Computed values

Compound, Functional, Result
tetragonal SnO2 (100) on a cubic CaO (100) substrate, r²SCAN+rVV10 with HSE06 band edges, valence-band offset (SnO2 minus CaO) -2.55 eV; conduction-band offset (SnO2 minus CaO) -5.01 eV
C2/m GaTe(20-1) on R-3m Sr2NI(10-14), r²SCAN+rVV10 with HSE06 band edges, valence-band offset (GaTe minus Sr2NI) -0.58 eV; conduction-band offset (GaTe minus Sr2NI) -1.73 eV
monoclinic ZnWO4 (010) on an orthorhombic Ba2ZnAs2 (010) substrate, r²SCAN+rVV10 with HSE06 band edges, valence-band offset (ZnWO4 minus Ba2ZnAs2) -3.27 eV; conduction-band offset (ZnWO4 minus Ba2ZnAs2) -0.04 eV
P21/m TiS3(001) on Fm-3m SrO(100), r²SCAN+rVV10 with HSE06 band edges, valence-band offset (TiS3 minus SrO) -0.115 eV; conduction-band offset (TiS3 minus SrO) -3.80 eV